DFT results

compound	space group	case	functional	remark	surface energy per unit area [J/m^2]
Ag8InGa7O16	P1	(-111) surface	r2SCAN	may be polar	0.90
Ba3GaTe4I(1 0 1) surface	I4/mcm	-	r2SCAN	perhaps lowered by a distortion	0.31
YIr2B2(0 1 0) surface	Fddd	t_film = 4.6 Å	r2SCAN	-	1.98
YZrRu(1 0 1) surface	Pnma	-	PBEsol	-	1.42
Cu3AgBe4(1 1 0) surface	P4/mmm	-	r2SCAN	-	1.72
Pd3Ni3Ge2Si(10-10) surface	P-62m	t_film = 5.4 Å	PBEsol	-	1.72
NdFe4Co	P-6m2	(21-32) surface	r2SCAN	-	1.95
magnesiochromite (MgCr2O4)	-	(1 0 0) surface	r2SCAN+U	-	1.63
LiPrGe2(1 0 0) surface	Pnma	Li termination above Pr	r2SCAN	-	1.08
CaZn(1 5 0) surface	Cmcm	-	r2SCAN	-	0.66
Mo2Tc	P42/mmc	(113) surface	r2SCAN+rVV10	-	3.50
ordered Ba0.5Ca0.5Te2(1 0 0) surface	P4/nbm	t_film = 10.3 Å	PBEsol	-	0.45
Sr3YbO4(1 0 0) surface	Pm-3m	-	r2SCAN	-	0.55
ordered In0.125Ga0.875As(1 0 0) surface	F-43m	a half layer of Ga termination above 4 As	r2SCAN	-	0.89
ScHfRuCo(1 1 0) surface	F-43m	t_film = 8.9 Å	PBEsol	-	2.22
GeO2(0 1 1) surface	Pbcn	-	r2SCAN	-	1.40